DFT results

Sc<sub>3</sub>GaO<sub>6</sub> in R-3 / r2SCAN, harmonic / band-edge frequency ratio f<sub>upper</sub>/f<sub>lower</sub> of the first phononic bandgap calculated with r2SCAN (1 if no gap exists) 1.02 / zero-point energy (r2SCAN) 70.3 meV/atom / S<sub>vib</sub>(298 K, r2SCAN) 159 J/(mol K)
NaInTe<sub>2</sub> in I4/mcm / r2SCAN+rVV10, harmonic / band-edge frequency ratio f<sub>upper</sub>/f<sub>lower</sub> of the first phononic bandgap calculated with r2SCAN (1 if no gap exists) 1 / zero-point energy (r2SCAN) 17.8 meV/atom / S<sub>vib</sub>(298 K, r2SCAN) 192.0 J/(mol K)
SrMn<sub>3</sub>InAl<sub>7</sub>Te<sub>16</sub> in P1 / harmonic phonons (r2SCAN, with PBEsol+U's Born charges) / band-edge frequency ratio f<sub>upper</sub>/f<sub>lower</sub> of the first phononic bandgap calculated with r2SCAN (1 if no gap exists) 1.06 / zero-point energy (r2SCAN) 27.4 meV/atom / S<sub>vib</sub>(298 K, r2SCAN) 1137 J/(mol K) / harmonic vibrational heat capacity at 298 K calculated with r2SCAN 658 J/(mol K)
rock-salt TiC in Fm-3m / r2SCAN, harmonic / band-edge frequency ratio f<sub>upper</sub>/f<sub>lower</sub> of the first phononic bandgap calculated with r2SCAN (1 if no gap exists) 1.1 / zero-point energy (r2SCAN) 83.7 meV/atom / S<sub>vib</sub>(298 K, r2SCAN) 24.6 J/(mol K) / harmonic vibrational heat capacity per unit volume at 298 K calculated with r2SCAN 2.78 MJ/(m³·K) [observed: standard entropy 24.2 J/(mol K) (298.15 K)]
Ba<sub>2</sub>LuZrHO<sub>5</sub> in Pmma / r2SCAN, harmonic / band-edge frequency ratio f<sub>upper</sub>/f<sub>lower</sub> of the first phononic bandgap calculated with r2SCAN (1 if no gap exists) 1.07 / zero-point energy (r2SCAN) 60.2 meV/atom / S<sub>vib</sub>(298 K, r2SCAN) 257 J/(mol K)
Zn<sub>4</sub>PdO<sub>5</sub> in P4<sub>2</sub>/mmc / r2SCAN, harmonic / band-edge frequency ratio f<sub>upper</sub>/f<sub>lower</sub> of the first phononic bandgap calculated with r2SCAN (1 if no gap exists) 1.34 / zero-point energy (r2SCAN) 60.4 meV/atom / S<sub>vib</sub>(298 K, r2SCAN) 218 J/(mol K)
CaPd<sub>5</sub> in P6/mmm / r2SCAN, harmonic / band-edge frequency ratio f<sub>upper</sub>/f<sub>lower</sub> of the first phononic bandgap calculated with r2SCAN (1 if no gap exists) 1 / zero-point energy (r2SCAN) 25.4 meV/atom / S<sub>vib</sub>(298 K, r2SCAN) 232.8 J/(mol K)
Sc<sub>2</sub>NbB<sub>5</sub> in Cmcm / r2SCAN, harmonic / band-edge frequency ratio f<sub>upper</sub>/f<sub>lower</sub> of the first phononic bandgap calculated with r2SCAN (1 if no gap exists) 1.06 / zero-point energy (r2SCAN) 87.2 meV/atom / S<sub>vib</sub>(298 K, r2SCAN) 96.8 J/(mol K)
Os<sub>5</sub>Ir<sub>2</sub>B<sub>7</sub> in P-6m2 / r2SCAN, harmonic / band-edge frequency ratio f<sub>upper</sub>/f<sub>lower</sub> of the first phononic bandgap calculated with r2SCAN (1 if no gap exists) 1.92 / zero-point energy (r2SCAN) 69.5 meV/atom / S<sub>vib</sub>(298 K, r2SCAN) 269 J/(mol K)
K<sub>2</sub>Y<sub>4</sub>Cu<sub>4</sub>Se<sub>9</sub> in C2/m / r2SCAN, harmonic / band-edge frequency ratio f<sub>upper</sub>/f<sub>lower</sub> of the first phononic bandgap calculated with r2SCAN (1 if no gap exists) 1 / zero-point energy (r2SCAN) 24.2 meV/atom / S<sub>vib</sub>(298 K, r2SCAN) 743 J/(mol K)
Ti<sub>3</sub>ON<sub>3</sub> in I-43m / r2SCAN, harmonic / band-edge frequency ratio f<sub>upper</sub>/f<sub>lower</sub> of the first phononic bandgap calculated with r2SCAN (1 if no gap exists) 1 / zero-point energy (r2SCAN) 74.7 meV/atom / S<sub>vib</sub>(298 K, r2SCAN) 105.7 J/(mol K)
Sc<sub>4</sub>InN<sub>3</sub> in P6<sub>3</sub>/mmc / r2SCAN, harmonic / band-edge frequency ratio f<sub>upper</sub>/f<sub>lower</sub> of the first phononic bandgap calculated with r2SCAN (1 if no gap exists) 1 / zero-point energy (r2SCAN) 60.3 meV/atom / S<sub>vib</sub>(298 K, r2SCAN) 158.4 J/(mol K)